Simulation summary

compound & symmetry & functional & result \\
\hline
cesium rubidium chromium fluoride (CsRb$_{2}$CrF$_{6}$) & P$\bar{1}$ & r2SCAN+U & ΔE to next VB (same spin) 0.00 eV; E$_{VBM}$ − E$_{VBM}$(opposite spin) 2.19 eV \\
Hg$_{2}$K$_{3}$SbO$_{6}$ & C2/m & r²SCAN & electron effective mass 0.52 m_0 \\